Calculated properties

[r²SCAN] Ga2AuCa2 (C2/m): electronic density of states at the Fermi level N(EF) = 0.58 per eV per atom